Simulation summary

Formula & Space group & Case & Method & Remark & Result \\
\hline
MnAu2F8 & P21/c & - & r²SCAN+U & - & electron effective mass along a direction 27° from [101] 1.0 m_e; electron effective mass along a direction 10° from [10−1] 2.7 m_e \\
HfNbPt6 & P6_3/mmc, no. 194 & - & G₀W₀@r²SCAN & - & inelastic lifetime τ of 2 eV electrons in the G0W0 approximation 8.1 fs; electron IMFP at 2 eV (G0W0) 1.7 nm; electron IMFP at 5 eV (G0W0) 0.9 nm; inelastic lifetime τ of 2 eV holes in the G0W0 approximation 11.8 fs; hot-hole inelastic mean free path λh at 2 eV from one-shot GW 3.5 nm \\
amorphous Zn54Mg22Hf16Sn8 oxide & - & - & r2SCAN & a learned potential made the glass & dielectric constant κ (static) 13.729 \\
Co2As2O5 & P-1, no. 2 & - & r²SCAN+U & - & mean Bader effective charge QB of Co 1.41 e; mean Bader effective charge QB of As 1.78 e; mean Bader effective charge QB of O -1.27 e \\
CuAl5 & P4/mmm, no. 123 & - & r2SCAN & - & 450 nm reflectance 85 %; 550 nm reflectance 83 %; 633 nm reflectance 78 %; 650 nm reflectance 78 % \\
NpCu5Al7 & Imm2, no. 44 & - & r2SCAN & - & D(EF) with spin-orbit interaction 0.26 per eV per atom \\
LaGe/Ge(110) & - & - & r²SCAN with HSE06 band edges & - & Schottky barrier Φn 0.650 eV; Schottky barrier Φp 0.00294 eV \\
Mn2WGe & I4/mmm, no. 139 & - & r²SCAN + spin-orbit coupling & - & orbital moment μL of Mn for spins parallel to the a axis 0.042 μ_B \\
Na3Sn2ClF6 & R-3c, no. 167 & n-type carriers & r²SCAN + spin-orbit coupling & - & maximum PF/τ at 300 K 16 ×10¹⁰ W/(m K² s); maximum PF/τ at 600 K 33 ×10¹⁰ W/(m K² s); maximum PF/τ at 900 K 49 ×10¹⁰ W/(m K² s) \\
CsYbGeTe3 & Cmcm & - & r²SCAN+rVV10 & - & net spin moment 0.05 μB per atom \\
KSnIO6 & P312, no. 149 & - & r2SCAN & - & energy above the convex hull 28 meV per atom; energy of cohesion 3.64 eV per atom; mass per unit volume 4.38 g/cc; E_form (SOC) -1.138 eV per atom \\
BaAu2GeSe2S2 & C2, no. 5 & - & r²SCAN and r²SCAN+rVV10 & - & frequency of the highest polar LO mode 380 cm⁻¹ \\
BiMgIO6 & P312 & - & r2SCAN & - & shortest I–O distance 1.89 Å; shortest Mg–O distance 2.06 Å; shortest Bi–O distance 2.38 Å \\
Y6In5Sn & Immm, no. 71 & 119Sn Mössbauer resonance & r2SCAN & - & Sn isomer shift δ (vs. CaSnO3 or SnO2) 2.00 mm/s; electric quadrupole splitting at the tin nucleus -0.28 mm/s; electric field gradient (EFG) Vzz at tin nuclei 3.21 ×10²¹ V/m²; η of the EFG at Sn 0.52 \\
EuMgCdAs2 & P3m1, no. 156 & - & HSE06 & - & computed minimum direct band gap 0.85 eV \\
AlBP2 & P-4m2, no. 115 & uniaxial strain ∥ [110]: -1.5% & HSE06 & - & computed E_gap 1.23 eV \\